First-principles data

Calculations on VPS3 (vanadium phosphorus trisulfide) in R-3 with r2SCAN+rVV10 yield a unit cell volume (hexagonal axes) of 576.3 Å³ and a number of atoms in the cell of 30.
Calculations on AlHf2 in P63/mmc with revTPSS yield a cell volume (6 atoms) of 116.0 Å³.
With r2SCAN meta-GGA, we obtain for CuIn5Y in P4/mmm a unit cell volume (7 atoms) of 161.8 Å³.
With PET-OMat-S (machine-learned potential), we obtain for RhGe (rhodium germanide) in Pnma a conventional cell volume (8 atoms) of 124.2 Å³.
Calculations on Ga2LaMgNi2 in P-3m1 with HSEsol yield a unit cell volume of 105.6 Å³ and a number of atoms in the cell of 6.
With r2SCAN+D3(BJ), we obtain for AuBO2 in C2/c a unit cell volume of 207.8 Å³ and a number of atoms in the cell of 16.
Calculations on As2GaIn2Sb in Cm with DFT (PBEsol) yield a unit cell volume (Z = 2) of 339.0 Å³.
Calculations on Cl5CsFTcTl in P42mc with SevenNet-l3i5 (machine-learned potential) yield a volume of the unit cell of 541.6 Å³, a number of formula units Z of 2 and a volume per atom of 30.09 Å³.
Calculations on CdK2STe2Zn in Cm with DFT (PBEsol) yield a unit cell volume of 430.4 Å³ and a number of atoms in the cell of 14.
With r2SCAN meta-GGA, we obtain for AuMnPt6 in Fm-3m (remark: not the ground state) a cell volume V (Z = 4) of 494.7 Å³.
With optPBE-vdW, we obtain for As4Ga2PSb3 in Imm2 a cell volume V of 574.8 Å³ and a number of atoms in the cell of 20.
Calculations on SrNi9P5 in P63/mmc with r2SCAN meta-GGA yield a cell volume V of 386.1 Å³ and a number of atoms in the cell of 30.